Computed values

Mg4Au2In (space group R-3m, rhombohedral)
functional: r2SCAN+SOC
N(E) within ~0.2 eV of E_F: 0.321 states/eV per atom

Nb2WMo2 (space group I4/mmm, tetragonal)
functional: OFR2
N(E) within ~0.2 eV of E_F: 0.542 states/eV per atom